formula  symmetry  case  theory  remark  energy per atom referenced to the P4/mmm-ordered phase with 100% unlike pairs [meV per atom]
TiNi4Zn2Ge  P4/mmm  P4/mmm order with 67% unlike pairs  hybrid DFT (HSE06)  doubtful: it includes the strain energy of another functional's geometry  -61.49